DFT results

Task: estimate the DFT-r2SCAN result for La2ZrRh4Sb3 (P-4m2).
Answer: total magnetic moment per formula unit 0.00 μB

Q: What does HSE06+D3 give for Cd(OH)F (P212121)?
A: The total magnetic moment per formula unit is 0.00 μB.

Task: estimate the r2SCAN+rVV10 result for Sb4S5 (P21).
Answer: total magnetic moment per formula unit 0.00 μB